Crystal, Symmetry, Method, Remark, Result
Fe2Pd6CuAg, "Cm, monoclinic", v2-sregTM, another spin order may be lower, total spin moment 7.46 μB per formula unit
Al2PuAmO6, I-42m, r2SCAN+U, -, total spin moment 11.0 μB per formula unit
BaMg2O3, Immm, HSE06, -, magnetic moment 0.00 μB per formula unit
Ba2Sr7, "P-31m, trigonal", r2SCAN, -, net moment per formula unit 0.00 μB